First-principles data

| formula | symmetry | theory | remark | total spin moment per formula unit [μB] |
|---|---|---|---|---|
| Pb3O2Br2 | Pnma, orthorhombic | r²SCAN+rVV10 | - | 0.00 |
| Be3Mn | Pm-3m | DFT-LDA | - | 0.74 |
| Mn4BrClI10 | Imm2, orthorhombic | vdW-DF2 | another spin order may be lower | 16.00 |
| TmZrPd4Sn2 intermetallic | P4/mmm, tetragonal | DFT (PBE) | 4f moments left out | 0.00 |
| CaSe | F-43m | r²SCAN+rVV10 | - | 0.00 |
| RhPt2 | I4/mmm | r²SCAN+rVV10 | - | 2.0 |
| HfGeBr6 | R3 | HSE06+D3 | - | 0.00 |
| LiBiMgMoO6 | Pnma, orthorhombic | r2SCAN meta-GGA | - | 0.00 |